a dielectric-dependent hybrid + SOC run on β-Al1.25Ga0.75O3/β-Al0.25In0.5Ga1.25O3 on β-Ga2O3(010) (remark: this method failed a lab check: barrier for holes) finished: VBO (β-Al1.25Ga0.75O3 − β-Al0.25In0.5Ga1.25O3) = -0.212 eV
GGA-PBEsol run on Al2INaS3 (Cm), on the lattice of AgAl2S3I finished: softest optical mode frequency at q = 0 (negative if unstable) = 11.48 cm^-1, direction-averaged optical dielectric constant = 4.479, n_avg (long-wavelength limit, mean over directions) = 2.116
r2SCAN+rVV10 run on C18H11BF2N2O2 (P2_1) finished: electron band mass = 11.00 m0
r2SCAN meta-GGA run on EuNiIn4 (Cmcm) finished: maximum spin moment within an atomic sphere = 6.85 μ_B
MS-B86bl run on BaPd2Sb2 (I4/mmm), +1.2% uniaxial strain along [100] finished: atomic volume = 25.0 Å3/atom
r2SCAN meta-GGA run on Ge2S2TeZn (P-3m1) finished: E_f = -0.19 eV atom⁻¹
GGA-PBEsol run on GeO7Sc2Si (Cm), -2.25% biaxial strain in the (001) plane finished: softest optical mode frequency at q = 0 (negative if unstable) = 121.8 cm^-1, direction-averaged optical dielectric constant = 3.743, n_avg (long-wavelength limit, mean over directions) = 1.935
r2SCAN meta-GGA run on CsTlTcF6 (P42nm) finished: magnetization = 0.18 T
r2SCAN+rVV10 run on Pt (100) (Fm-3m) on ErNiSb (100) (F-43m) finished: shortest nearest-neighbor distance across the interface = 2.45 Å, interface dipole (ID) = 2.18 eV
r2SCAN+U run on NiO8Ru2Sr (C2/m) finished: EFG V_zz (Sr) = -9.96 ×10²¹ V/m², asymmetry parameter of the electric field gradient at Sr = 0.30, Sr quadrupolar coupling constant C_Q (absolute value) = 73.5 MHz, max. NQR freq. (Sr) = 12.2 MHz, EFG V_zz (Ni) = -2.42 ×10²¹ V/m², asymmetry parameter of the electric field gradient at Ni = 0.02
r2SCAN+U run on B2FeIrO6 (R-3) finished: bulk modulus = 217 GPa
r2SCAN meta-GGA run on Ga4HgP4Se (R3m), at 600 K finished: phonon thermal conductivity in the a direction inside one 100 nm grain = 2.4 W/(m K), intragrain lattice thermal conductivity along b for a grain size of 100 nm = 2.4 W/(m K), intragrain lattice thermal conductivity along c for a grain size of 100 nm = 0.65 W/(m K)